| compound | symmetry | theory | volume of the conventional unit cell (Z = 4) [Å³] | volume per atom [Å³] |
|---|---|---|---|---|
| YAuZn4 | No. 216 | WC | 399.4 | 16.64 |